{"formula": "Pb₃Zr₅", "sg": "No. 193", "xc": "r²SCAN+rVV10", "volume of the conventional unit cell [Å³]": 373.6, "number of atoms in the cell": 16}
{"formula": "GaHf₄Se₈", "sg": "No. 216", "xc": "SevenNet-0 (machine-learned potential)", "volume of the conventional unit cell (52 atoms) [Å³]": 1320, "volume per atom [Å³]": 25.39}